Simulation summary

When Zr3Ti3Sn2Si (P-62m) is calculated with DFT-r2SCAN, the total DOS at the Fermi energy calculated with SOC is 0.53 per eV per atom. When BaPt3GeSi (Cmcm, orthorhombic) is calculated with DFT-r2SCAN, the total DOS at the Fermi energy calculated with SOC is 0.38 per eV per atom. When Ca5Cu2Sn5 (Immm, orthorhombic) is calculated with DFT-r2SCAN, the total DOS at the Fermi energy calculated with SOC is 0.39 per eV per atom. When Y5Pd2Te (I4/mcm, tetragonal) is calculated with DFT-r2SCAN, the total DOS at the Fermi energy calculated with SOC is 0.78 per eV per atom. When NpAgSb2 (P4/nmm) is calculated with DFT-r2SCAN, the total DOS at the Fermi energy calculated with SOC is 0.19 per eV per atom. We ran DFT-r2SCAN on Ba2Ir2InSn3 (Cm, monoclinic) and found that its total DOS at the Fermi energy calculated with SOC is 0.51 per eV per atom. We ran DFT-r2SCAN on AuSb2As (R-3m, rhombohedral) and found that its total DOS at the Fermi energy calculated with SOC is 0.43 per eV per atom. When Mg4RhPt (C2/m, monoclinic) is calculated with DFT-r2SCAN, the total DOS at the Fermi energy calculated with SOC is 0.28 per eV per atom and the E_coh with spin-orbit coupling is 3.41 eV/atom. When Mg5Pd6Au (Immm, orthorhombic) is calculated with DFT-r2SCAN, the total DOS at the Fermi energy calculated with SOC is 0.20 per eV per atom. When MnAuSn2 (P-3m1) is calculated with DFT-r2SCAN, the total DOS at the Fermi energy calculated with SOC is 0.36 per eV per atom. When rocksalt YbS (Fm-3m, cubic) is calculated with DFT-r2SCAN, the total DOS at the Fermi energy calculated with SOC is 1.00 per eV per atom. We ran DFT-r2SCAN on ScPtCu (Cmcm) and found that its total DOS at the Fermi energy calculated with SOC is 0.42 per eV per atom and its E_coh with spin-orbit coupling is 5.15 eV/atom.